{"compound": "ordered Mg₀.₇₅Cd₀.₂₅O", "space_group": "Cmmm", "system": "at 5 GPa", "method": "DFT-PBEsol", "lowest optical phonon at the zone centre (negative if imaginary) [cm⁻¹]": 155.5, "mean lattice thermal conductivity at 300 K [W/(m K)]": 10.96, "mean lattice thermal conductivity at 300 K with a single isotope of each element [W/(m K)]": 11.34}
{"compound": "K₂Ga₂O(BO₃)₂", "space_group": "P321", "method": "DFT-r2SCAN", "distance to the next valence band [eV]": 0.00}
{"compound": "Ba₃Ti₂Se₆", "space_group": "I4/mmm", "method": "DFT-HSE06", "remark": "doubtful: the run may have ended in a false, metastable or unconverged electronic or spin state", "largest spin moment on one atom [μB]": 0.687}
{"compound": "BaTi₂F₁₀", "space_group": "C2/c", "system": "Ti-site Ta", "method": "DD-RSH-CAM", "remark": "further charges may be stable", "transition level above valence band (+1/0) [eV]": 7.05, "transition level below conduction band (+1/0) [eV]": 2.78}
{"compound": "Ba₂MgPt₄Ge₃", "space_group": "P4̄m2", "method": "DFT-r2SCAN", "volume [Å³/atom]": 21.2}
{"compound": "aluminum vanadate", "space_group": "C2/m", "system": "vanadium-site Mo", "method": "r²SCAN with HSE06 band edges", "remark": "further charges may be stable", "transition level above valence band (+1/0) [eV]": 3.05}
{"compound": "Cu₂InAlS₄", "space_group": "I4̄", "method": "DFT-r2SCAN", "field gradient Vzz (In) [×10²¹ V/m²]": -1.73, "field gradient's asymmetry (In)": 0.00, "quadrupole coupling size (In) [MHz]": 32.3, "highest NQR line (In) [MHz]": 5.38, "field gradient Vzz (Al) [×10²¹ V/m²]": 0.156, "field gradient's asymmetry (Al)": 0.00}
{"compound": "La₃Rh₄Ga₄", "space_group": "C2/m", "method": "DFT-r2SCAN", "volume [Å³/atom]": 20.9}